Simulation summary

r2SCAN gives LuAg(CO3)2 (space group No. 15) an energy above hull of 0.0 meV/atom, a cohesive energy of 5.87 eV/atom and a density of 5.64 g/cm³.

r²SCAN+U predicts that barium iron indium oxide (Ba2FeInO5) (space group No. 74) has a field gradient Vzz (In) of 11.2 ×10²¹ V/m², a field gradient's asymmetry (In) of 0.20, a quadrupole coupling size (In) of 208 MHz and a highest NQR line (In) of 34.6 MHz.

r2SCAN gives the Sc-Rh-Zn-Sn compound Sc2Rh4ZnSn (space group No. 166) a nearest neighbours (Sc–Rh) of 2.63 Å, a nearest neighbours (Rh–Zn) of 2.70 Å and a nearest neighbours (Rh–Sn) of 2.73 Å.

PBEsol predicts that K2SCl6 (space group No. 225) (remark: without LO-TO splitting) has a highest zone-center phonon of 360 cm⁻¹.

r2SCAN predicts that the Sr-Pd-Ag-Ga compound Sr2Pd3AgGa4 (space group No. 115) has a colour CIELAB (L*) of 88, a colour CIELAB (a*) of -2, a colour CIELAB (b*) of 7 and a colour CIELAB (C*) of 7.

r²SCAN+rVV10 gives 1T-VTe2 (space group P-3m1) a density of states within about 0.4 eV of the Fermi level of 0.713 states/eV per atom, a spin polarisation near the Fermi level of 72.26 % and a largest spin moment on one atom of 1.585 μB.

r2SCAN gives chromium iridium phosphide (CrIrP) (space group No. 62) a states at the Fermi level of 0.054 per eV per atom.

r2SCAN predicts that bismuth tantalum oxide (Bi4Ta3O14) (space group No. 15) has a hydrostatic bulk modulus of 98.6 GPa.

r²SCAN+rVV10 gives Ti2Co3Ir3 (space group R-3m) (1 + 1 superlattice) (remark: doubtful: a missing or small moment may come from starting with too little spin, or none) a density of states within about 0.4 eV of the Fermi level of 0.972 states/eV per atom.

r²SCAN+rVV10 gives Sb27Se38Te35 glass (remark: a learned potential made the glass; this method failed its lab check; its conductivities tend to be low) a Allen-Feldman thermal conductivity at 300 K of 0.164 W/(m K) and a thermal diffusivity at 300 K of 0.133 mm²/s.

r²SCAN shifted to the HSE06 gap gives the Hf-Co-Rh-Bi compound Hf2CoRhBi2 (space group No. 6) a refractive index at 589 nm (at 18° from a) of 5.34, a refractive index at 589 nm (along b) of 5.35 and a refractive index at 589 nm (at 28° from c) of 5.41.

r²SCAN+U predicts that RaCaFe4O7 (space group Cc) has a volume of 14.3 Å³ per atom.

r²SCAN+rVV10 predicts that Cu2(OH)3Cl (space group P21/m) has a bulk over shear modulus of 2.02, a longitudinal sound speed of 4.72 km/s, a transverse sound speed of 2.58 km/s, a mean sound speed of 2.87 km/s, a Debye temperature of 388 K and a minimum lattice thermal conductivity of 1.1 W/(m K).

r²SCAN+rVV10 predicts that the (2 1 0) facet of warwickite MgScO(BO3) has a surface energy of 1.02 J/m².

HSE06 predicts that calcium titanium rhenium oxide (Ca2TiReO6) (space group No. 11) has a sizes of the largest moments within atomic spheres (Re) of 1.30 μB.

r²SCAN+rVV10 predicts that Ba2SiSe2S2 (space group No. 11) has an elastic constant (C11) of 60.3 GPa, an elastic constant (C12) of 17.3 GPa, an elastic constant (C13) of 26.1 GPa, an elastic constant (C22) of 71.7 GPa, an elastic constant (C23) of 19.9 GPa and an elastic constant (C33) of 60.8 GPa.